Simulation summary

r²SCAN gives BaCd2Sb2 in No. 164 a cell volume V (5 atoms) of 163.8 Å³.

r²SCAN predicts that Li7Mn5As6 in No. 21 has a volume of the conventional unit cell of 654.1 Å³ and a number of atoms in the cell of 36.

r²SCAN gives Sc2AlO in No. 194 a unit cell volume of 125.0 Å³, a number of atoms in the cell of 8 and a volume per atom of 15.62 Å³.

r2SCAN+rVV10 predicts that trigonal Cr2S3 has a conventional cell volume of 338.6 Å³, a number of formula units Z of 4 and a volume per atom of 16.93 Å³.

r2SCAN+rVV10 gives Cs2SnNb6Cl18 in No. 148 a unit-cell volume (hexagonal axes) of 2003 Å³, a number of atoms in the cell of 81 and a volume per atom of 24.73 Å³.

r2SCAN+rVV10 gives Pt3TeS8 in No. 166 a unit cell volume (hexagonal axes, Z = 3) of 754.6 Å³.

LDA+U predicts that Zr2Ni2GaSb in No. 122 has a unit cell volume (24 atoms) of 403.8 Å³.

PBE+D3(BJ) gives rock-salt CdS in No. 225 a cell volume (Z = 4) of 159.9 Å³.

r²SCAN gives MgSnO3 in No. 161 a conventional cell volume (hexagonal axes, 30 atoms) of 333.0 Å³.

HSE06 gives CdZn3SeTeS2 in No. 38 a cell volume of 387.8 Å³ and a number of formula units Z of 2.

PET-OMat-S (machine-learned potential) predicts that MgHfPt2Bi2 in No. 122 has a cell volume V (Z = 4) of 560.5 Å³.

r²SCAN gives Mo3B4 in No. 71 a volume of the conventional unit cell of 134.5 Å³, a number of formula units Z of 2 and a volume per atom of 9.604 Å³.

GGA-PBE predicts that NaCl-type ZrS has a volume of the unit cell (8 atoms) of 141.7 Å³ and a volume per atom of 17.71 Å³.

r²SCAN predicts that TiTaMo2 in No. 123 has a volume of the conventional unit cell (Z = 1) of 64.80 Å³.

r²SCAN gives SrIrCoSi2 in No. 119 a unit cell volume (10 atoms) of 172.4 Å³.

r2SCAN+rVV10 predicts that FrRb3Te2 in No. 115 has a cell volume (Z = 1) of 320.9 Å³.